Compound	Symmetry	System	Theory	Remark	Result	expt.
orthorhombic lanthanum gallium antimonide (LaGaSb$_{2}$)	C222$_{1}$, orthorhombic	-	r²SCAN+rVV10	-	formation energy -0.83 eV per atom	-
tetragonal intermetallic Y$_{5}$Fe$_{2}$Ag	I4/mcm, tetragonal	-	DFT-r2SCAN	-	electrons per atom (filled shells, Y 4d) 2.1; band centre from the Fermi level (filled shells, Y 4d) -1.42 eV; electrons per atom (filled shells, Fe 3d) 6.8; band centre from the Fermi level (filled shells, Fe 3d) -2.30 eV; electrons per atom (filled shells, Ag 4d) 9.7; band centre from the Fermi level (filled shells, Ag 4d) -5.17 eV	-
platinum(001)/Sr-terminated strontium hafnate (010) interface	-	-	r²SCAN+rVV10	this method failed a lab check: a work of adhesion's change between two substrates	work of separation 1.51 J/m²; work of adhesion (at most twice the metal's surface energy) 1.51 J/m²; contact angle 113 degrees	-
monoclinic rubidium sodium titanium oxide (RbNaTiO$_{3}$)	C2/c, monoclinic	-	DFT-r2SCAN	-	bulk over shear modulus 3.12; longitudinal sound speed 5.06 km/s; transverse sound speed 2.40 km/s; mean sound speed 2.70 km/s; Debye temperature 327 K; minimum lattice thermal conductivity 0.91 W/(m K)	-
tetragonal rubidium sodium fluoride (Rb$_{3}$NaF$_{4}$)	I4/mmm, tetragonal	-	DFT-r2SCAN	-	distance to the next valence band 0.00 eV	-
Cs2PuO2(OH)2	P-1	-	DFT-r2SCAN	-	magnetisation 0.29 T	-
hexagonal Mg$_{3}$(BO$_{3}$)F$_{3}$	P6$_{3}$/m, hexagonal	Al atom occupying a Mg lattice site, in the growth environment that most promotes this defect	r²SCAN with HSE06 band edges	-	formation energy with Fermi level in mid gap -0.13 eV	-
rhombohedral K$_{2}$Zr(IO$_{3}$)$_{6}$	R$\bar{3}$, rhombohedral	-	DFT-r2SCAN	-	bulk over shear modulus 1.26; longitudinal sound speed 3.46 km/s; transverse sound speed 2.14 km/s; mean sound speed 2.36 km/s; Debye temperature 279 K; minimum lattice thermal conductivity 0.68 W/(m K)	-
tetragonal lanthanum bismuth telluride (La$_{4}$Bi$_{3}$Te)	I4/mmm, tetragonal	-	r²SCAN+rVV10	-	nearest neighbours (La–Bi) 3.27 Å; nearest neighbours (La–Te) 3.29 Å	-
rhombohedral intermetallic PdAu$_{2}$Zn$_{2}$	R$\bar{3}$m, rhombohedral	biaxially strained by -1.5% in the (0001) plane	DFT-r2SCAN	-	lattice constant a 4.245 Å; lattice constant c 14.71 Å; density 13.70 g/cm³; mean distance to the nearest neighbour 2.599 Å; shortest distance from Au to its first shell of neighbours 2.594 Å; longest distance from Au to its first shell of neighbours 3.298 Å	-
orthorhombic intermetallic TiTa$_{2}$Rh$_{5}$	Pbam, orthorhombic	-	DFT-r2SCAN	-	interband ε2 (3 eV) 28; interband ε2 (5 eV) 15	-
BaGa4O7	Pmn21	electrons	r²SCAN + spin-orbit coupling	-	Seebeck coefficient at 300 K (doping 1e+18 per cm³) -362 μV/K; Seebeck coefficient at 300 K (doping 1e+19 per cm³) -176 μV/K; Seebeck coefficient at 300 K (doping 1e+20 per cm³) -51 μV/K	-
orthorhombic intermetallic GdNiIn$_{2}$(100)	Cmcm, orthorhombic	GdNiIn$_{2}$-terminated, with GdNiIn$_{2}$ beneath	DFT-r2SCAN	-	surface energy 1.28 J/m²	-
orthorhombic lanthanum nickel silicide (La$_{3}$NiSi$_{3}$)	Imm2, orthorhombic	-	DFT-HSE06	-	density of states within about 0.2 eV of the Fermi level 0.603 states/eV per atom	-
Ag2SnCl6	R-3	-	r²SCAN+rVV10	-	electron mass (in the ab plane) 0.73 m_e; electron mass (along c) 0.66 m_e	-
Al2TiS4	Pmmn	-	r²SCAN+rVV10	the magnetic order is undecided	net magnetic moment 0.00 μB per atom	-
cubic Mo$_{3}$Ge(111) deposited on trigonal palladium thiophosphate (0001)	-	-	r²SCAN+rVV10	this method failed a lab check: work of separation	work of separation 2.32 J/m²	-
orthorhombic Ti$_{5}$TaAlSnO	Pmn2$_{1}$, orthorhombic	-	DFT-PBEsol	-	shear modulus 66 GPa; Young's modulus 172 GPa	-
Nb2Be17	R-3m	-	r²SCAN + spin-orbit coupling	The undoped crystal's own electrons and holes change the coefficient by 10 μV/K or more up to 10²¹ per cm³ at 300 K, up to 10²¹ at 600 K and up to 10²¹ at 900 K, and the second set's often at heavier doping and lower temperature too. Those values hang on the overlap, and on giving electrons and holes the same relaxation time	undoped Seebeck coefficient (a, 300 K) 5 μV/K; undoped Seebeck coefficient (a, 600 K) 10 μV/K; undoped Seebeck coefficient (a, 900 K) 14 μV/K; undoped Seebeck coefficient (c, 300 K) 3 μV/K; undoped Seebeck coefficient (c, 600 K) 5 μV/K; undoped Seebeck coefficient (c, 900 K) 6 μV/K	-
orthorhombic tantalum disulfide	Fmm2, orthorhombic	-	r²SCAN+D3(BJ)	-	lattice constant a 3.327 Å; lattice constant b 12.37 Å; lattice constant c 5.735 Å; density 6.899 g/cm³; mean distance to the nearest neighbour 2.463 Å	TaS2 (trigonal): density 7.16 g/cm³ (powder, x-ray diffraction)
monoclinic K$_{2}$NaBP$_{2}$	C2/m, monoclinic	-	DFT-HSE06	-	lattice thermal conductivity in its best direction at 300 K by the Boltzmann equation in HSE06 0.98 W/(m K)	-
cubic cesium lithium bismuth chloride (Cs$_{2}$LiBiCl$_{6}$)	Fm$\bar{3}$m, cubic	-	DFT-r2SCAN	-	density 3.884 g/cm³; mean distance to the nearest neighbour 2.831 Å; lattice constant a 10.59 Å; mean distance from the Bi site to its 6 nearest neighbours 2.708 Å	-
monoclinic LiSrSbS$_{3}$	P2$_{1}$/c, monoclinic	-	DFT-r2SCAN	-	electron density of states mass 0.52 m_e; effective density of conduction states at 300 K 9.3e+18 per cm³; distance to the next conduction band 0.28 eV; hole mass 1.4 m_e; hole density of states mass 1.7 m_e; effective density of valence states at 300 K 5.7e+19 per cm³	-
monoclinic Na$_{2}$HfSeS$_{2}$	C2/m, monoclinic	-	DFT-r2SCAN	-	mean Bader charge (Na) 0.86 e; mean Bader charge (Hf) 2.25 e; mean Bader charge (Se) -1.31 e; mean Bader charge (S) -1.33 e	-